{"compound": "Ba1 Cu3 Pt2", "space_group": "P6/mmm", "method": "r2SCAN", "field gradient Vzz (Ba) [×10²¹ V/m²]": 19.1, "field gradient's asymmetry (Ba)": 0.00, "quadrupole coupling size (Ba) [MHz]": 109, "highest NQR line (Ba) [MHz]": 54.5, "field gradient Vzz (Cu) [×10²¹ V/m²]": 6.55, "field gradient's asymmetry (Cu)": 0.15}
{"compound": "Cu1 S3 Sc1 Sn1", "space_group": "P2_1/m", "method": "r2SCAN", "energy above hull [meV/atom]": 62, "cohesive energy [eV/atom]": 4.44, "density [g/cm³]": 4.43, "formation energy with spin-orbit coupling [eV/atom]": -1.091}
{"compound": "Fe2 O4 Tm1", "space_group": "C2/m", "method": "r2SCAN+U", "interband ε2 (3 eV)": 0.75, "interband ε2 (5 eV)": 2.3}
{"compound": "Al16 Ir3 Sc4", "space_group": "P4/mmm", "method": "r2SCAN", "electrons per atom (filled shells, Sc 3d)": 2.0, "band centre from the Fermi level (filled shells, Sc 3d) [eV]": -2.05, "electrons per atom (filled shells, Ir 5d)": 8.3, "band centre from the Fermi level (filled shells, Ir 5d) [eV]": -3.66, "electrons per atom (filled shells, Al 3p)": 2.2, "band centre from the Fermi level (filled shells, Al 3p) [eV]": -3.63}
{"compound": "O9 P2 Pb2 V1", "space_group": "P2_1/c", "method": "r2SCAN+U", "magnetic moment [μB per atom]": 0.0}
{"compound": "tetragonal AgAlS2(101)/tetragonal ZnSiAs2(101) heterojunction", "method": "r2SCAN+rVV10", "remark": "this method missed its lab check", "valence offset (film less substrate) [eV]": -0.69}
{"compound": "Cd2 S7 Sn5", "space_group": "R3m", "method": "r2SCAN", "density [g/cm³]": 3.921, "mean distance to the nearest neighbour [Å]": 2.601, "lattice constant a [Å]": 3.958, "lattice constant c [Å]": 97.65, "mean distance from the Sn site to its 4 nearest neighbours [Å]": 2.920}
{"compound": "Au1 Cs2 F8 I1", "space_group": "Immm", "method": "r2SCAN", "shear modulus [GPa]": 8.8, "Young's modulus [GPa]": 23.2, "Poisson ratio": 0.32, "density [g/cm³]": 5.23, "hydrostatic bulk modulus [GPa]": 20.2, "universal anisotropy index": 0.85}
{"compound": "C13H11Cl2N2Sb", "space_group": "P2_1/m", "method": "r2SCAN+rVV10", "electrons per atom (filled shells, N 2p)": 3.5, "band centre from the valence band top (filled shells, N 2p) [eV]": -5.37, "electrons per atom (filled shells, H 1s)": 0.7, "band centre from the valence band top (filled shells, H 1s) [eV]": -5.73, "electrons per atom (filled shells, C 2p)": 2.8, "band centre from the valence band top (filled shells, C 2p) [eV]": -5.22}
{"compound": "Mg2 N4 W1 Zn1", "space_group": "I-42m", "system": "p-type carriers", "method": "HSE06 + spin-orbit coupling", "Seebeck coefficient at 900 K (doping 1e+18 per cm³) [μV/K]": 817, "Seebeck coefficient at 900 K (doping 1e+19 per cm³) [μV/K]": 619, "Seebeck coefficient at 900 K (doping 1e+20 per cm³) [μV/K]": 421, "Seebeck coefficient at 900 K (doping 1e+21 per cm³) [μV/K]": 226}
{"compound": "La4Cu6MnS10", "space_group": "P-1", "system": "(001) surface, ending in half a plane of S over Cu, from the bulk band edges", "method": "r2SCAN", "surface ionization energy [eV]": 5.2}
{"compound": "Co1 Ni2 Sn1", "space_group": "F-43m", "method": "rev-vdW-DF2", "magnetic moment [μB per atom]": 0.2}
{"compound": "As2 Ir1 Rh1 Ti2", "space_group": "Pm", "system": "Si(As) defect, site 1b at 0.62 0.5 0.38, in the growth that favours it most", "method": "r2SCAN with HSE06 band edges", "formation energy with Fermi level at valence band top (charge 0) [eV]": 0.76, "formation energy with Fermi level at valence band top (charge -1) [eV]": 0.78}
{"compound": "Ba2 O7 Sb2", "space_group": "Imma", "system": "on the lattice of Sr2Sb2O7", "method": "HSE06", "calculated band gap [eV]": 3.5}
{"compound": "Si in place of Al or In at the interface of In0.5Al0.5As on InP(001)", "system": "0.72×10¹⁴ per cm²", "method": "r2SCAN", "segregation energy (from the interior of InP) [eV]": -0.04, "segregation energy (from the interior of In0.5Al0.5As) [eV]": -0.26}
{"compound": "Ni3Sn", "space_group": "P63/mmc", "method": "r2SCAN", "bulk modulus [GPa]": 187}